With rigid-ion Morse (force field), we obtain for ZrTi3O8 (space group P-4m2) a unit cell volume (12 atoms) of 146.6 Å³.
Calculations on rubidium molybdenum chloride (RbMoCl6) (space group C2/c) with r2SCAN+U+rVV10 yield a unit cell volume (Z = 4) of 832.3 Å³.
With r2SCAN, we obtain for MnPt2Cu6 (space group C2/m) a unit cell volume (Z = 2) of 228.8 Å³.
With r2SCAN+rVV10, we obtain for yttrium tin iodide (YSnI) (space group P4/nmm) a unit cell volume of 175.1 Å³ and a number of formula units Z of 2.
Calculations on Rb4NaH5 (space group R-3m) with PBEsol yield a unit cell volume (hexagonal axes) of 700.9 Å³ and a number of formula units Z of 3.
With r2SCAN, we obtain for La5Sn3 intermetallic (space group P6_3/mcm) a unit cell volume (16 atoms) of 555.3 Å³.
With r2SCAN+rVV10, we obtain for beryllonite (BeNaPO4) (space group P2_1/c) a unit cell volume (Z = 12) of 882.8 Å³.
With r2SCAN, we obtain for Al3In2As2Sb3 (space group R3m) a unit cell volume (hexagonal axes) of 871.2 Å³ and a number of formula units Z of 3.
With PBEsol, we obtain for yttrium nickel boride (YNi2B2) (space group Fddd) a unit cell volume of 481.3 Å³ and a number of atoms in the cell of 40.
With PBEsol, we obtain for Ta4Cu intermetallic (space group Fmmm) a unit cell volume (20 atoms) of 330.0 Å³ and a volume per atom of 16.50 Å³.
With HSE06, we obtain for RhK2O2F (space group P-3m1) a unit cell volume of 83.07 Å³ and a number of formula units Z of 1.
Calculations on potassium palladium oxide (KPdO3) (space group R-3) with r2SCAN yield a unit cell volume (hexagonal axes, Z = 6) of 437.7 Å³.